ZnPtPdCa2 (Imm2) was studied in DFT (r2SCAN) (remark: metallic, and in good metals electrons carry most of the heat), where its bulk over shear modulus equals 2.35, its longitudinal sound speed equals 4.15 km/s, its transverse sound speed equals 2.16 km/s, its mean sound speed equals 2.42 km/s, its Debye temperature equals 261 K and its minimum lattice thermal conductivity equals 0.62 W/(m K).
Within DFT (r2SCAN), RbKNaSb (P-6m2) is found to have a hole mass (harmonic mean over directions) of 0.790 m_e.
β-Sr2SiO4 (P21/c) was studied in Boltzmann equation in r2SCAN, where its share of the lattice thermal conductivity that is tunnelling between modes at 300 K by the Boltzmann equation in r2SCAN equals 23.65 %, its ratio of the lattice thermal conductivity in r2SCAN at 300 K in the best direction to that in the worst equals 1.57, its lattice thermal conductivity in r2SCAN at 300 K in the worst direction equals 1.49 W/(m K), its mean width of the phonons, as a share of their frequency, in r2SCAN at 300 K equals 3.2 % and its mean lattice thermal conductivity at 300 K by the Boltzmann equation in r2SCAN equals 1.82 W/(m K).
CdHe2TiF6 (Fm-3m) was studied in hybrid DFT (HSE06), where its computed smallest direct gap equals 7.056 eV.
NaYPuBr6 (P-31c) was studied in r2SCAN+U, where its sizes of spin moments (with spin-orbit coupling, Pu) equals 5.35 μB and its net spin moment (with spin-orbit coupling) equals 5.86 μB per formula unit.
Within hybrid DFT (HSE06), ZnAuZrMg (F-43m) is found to have a formation energy of -0.44 eV/atom.
SnIn3La4 (I4/mmm) was studied in DFT (r2SCAN), where its electrons per atom (filled shells, In 5p) equals 1.9, its band centre from the Fermi level (filled shells, In 5p) equals -1.68 eV, its electrons per atom (filled shells, Sn 5s) equals 1.4, its band centre from the Fermi level (filled shells, Sn 5s) equals -7.35 eV, its electrons per atom (filled shells, Sn 5p) equals 2.7 and its band centre from the Fermi level (filled shells, Sn 5p) equals -2.04 eV.
YbVAs2O8 (C2/m) was studied in hybrid DFT (HSE06), where its computed band gap equals 1.98 eV.